With r2SCAN meta-GGA, we obtain for ZnIrCaGe (R3m, No. 160) an average QTAIM atomic volume of Ca of 14.5 Å³, an average QTAIM atomic volume of Ir of 27.4 Å³, an average QTAIM atomic volume of Zn of 18.9 Å³ and an average QTAIM atomic volume of Ge of 20.0 Å³. Calculations on Al2Ga7Y3 (Cmmm, No. 65) with r2SCAN meta-GGA yield an average QTAIM atomic volume of Y of 16.6 Å³, an average QTAIM atomic volume of Ga of 23.1 Å³ and an average QTAIM atomic volume of Al of 12.0 Å³. Calculations on C4H14N2O10Te2V2 (P2_1/c, No. 14) with r2SCAN+U+rVV10 yield an average QTAIM atomic volume of N of 13.0 Å³, an average QTAIM atomic volume of H of 4.4 Å³, an average QTAIM atomic volume of V of 7.2 Å³, an average QTAIM atomic volume of C of 8.2 Å³, an average QTAIM atomic volume of O of 15.6 Å³ and an average QTAIM atomic volume of Te of 17.6 Å³. With r2SCAN meta-GGA, we obtain for Cu2BaS2 (P-3m1, No. 164) an average QTAIM atomic volume of Ba of 24.9 Å³, an average QTAIM atomic volume of Cu of 14.1 Å³ and an average QTAIM atomic volume of S of 23.7 Å³. Calculations on NpInPbBr6 (P-31c, No. 163) with r2SCAN+U yield an average QTAIM atomic volume of Pb of 25.7 Å³, an average QTAIM atomic volume of In of 33.6 Å³, an average QTAIM atomic volume of Np of 22.6 Å³ and an average QTAIM atomic volume of Br of 43.5 Å³. Calculations on ZnZrGe (I4/mmm, No. 139) with r2SCAN meta-GGA yield an average QTAIM atomic volume of Zr of 15.2 Å³, an average QTAIM atomic volume of Zn of 14.5 Å³ and an average QTAIM atomic volume of Ge of 22.4 Å³. With r2SCAN meta-GGA, we obtain for AlPuSiH (P-6m2, No. 187) an average QTAIM atomic volume of Pu of 20.9 Å³, an average QTAIM atomic volume of Al of 6.9 Å³, an average QTAIM atomic volume of Si of 27.7 Å³ and an average QTAIM atomic volume of H of 7.0 Å³. Calculations on W8LaO24 (I4/mmm, No. 139) with r2SCAN+U yield an average QTAIM atomic volume of La of 16.4 Å³, an average QTAIM atomic volume of W of 8.9 Å³ and an average QTAIM atomic volume of O of 14.4 Å³. Calculations on C7H2BrCl2N (P21/c) with r2SCAN+rVV10 yield an average QTAIM atomic volume of C of 9.7 Å³, an average QTAIM atomic volume of H of 6.1 Å³, an average QTAIM atomic volume of N of 22.3 Å³, an average QTAIM atomic volume of Br of 36.6 Å³ and an average QTAIM atomic volume of Cl of 28.4 Å³. Calculations on C12H11Cl2MnN5O (Cc, No. 9) with r2SCAN+rVV10 yield an average QTAIM atomic volume of Mn of 12.2 Å³, an average QTAIM atomic volume of C of 9.4 Å³, an average QTAIM atomic volume of O of 17.3 Å³, an average QTAIM atomic volume of N of 14.4 Å³, an average QTAIM atomic volume of H of 5.7 Å³ and an average QTAIM atomic volume of Cl of 33.7 Å³. With r2SCAN meta-GGA, we obtain for Cu9Ni3La (C2/m, No. 12) an average QTAIM atomic volume of La of 19.2 Å³, an average QTAIM atomic volume of Ni of 12.2 Å³ and an average QTAIM atomic volume of Cu of 12.6 Å³. Calculations on C13H9BF2N2S (Cc, No. 9) with r2SCAN+rVV10 yield an average QTAIM atomic volume of C of 10.7 Å³, an average QTAIM atomic volume of H of 6.2 Å³, an average QTAIM atomic volume of B of 1.2 Å³, an average QTAIM atomic volume of N of 11.9 Å³, an average QTAIM atomic volume of S of 25.4 Å³ and an average QTAIM atomic volume of F of 17.2 Å³. Calculations on RhPd5Zn6 (Cmmm) with r2SCAN meta-GGA yield an average QTAIM atomic volume of Rh of 16.7 Å³, an average QTAIM atomic volume of Pd of 16.5 Å³ and an average QTAIM atomic volume of Zn of 11.0 Å³. Calculations on Pt4Pd4Rh (I4/mmm, No. 139) with r2SCAN meta-GGA yield an average QTAIM atomic volume of Rh of 13.7 Å³, an average QTAIM atomic volume of Pd of 14.2 Å³ and an average QTAIM atomic volume of Pt of 16.1 Å³. With r2SCAN meta-GGA, we obtain for Ag4PdF5 (I4/m) an average QTAIM atomic volume of Ag of 17.9 Å³, an average QTAIM atomic volume of Pd of 13.8 Å³ and an average QTAIM atomic volume of F of 12.3 Å³. Calculations on CdHg2GeF6 (C2/m, No. 12) with r2SCAN+rVV10 yield an average QTAIM atomic volume of Hg of 30.6 Å³, an average QTAIM atomic volume of Cd of 16.2 Å³, an average QTAIM atomic volume of Ge of 5.4 Å³ and an average QTAIM atomic volume of F of 13.8 Å³.